At the HSE level, SrY2O4 (Pnma) shows a unit cell volume (28 atoms) of 408.1 Å³.

At the GGA-PBE level, GaAl₂Sb₃ (P3m1) shows a unit cell volume (6 atoms) of 181.6 Å³.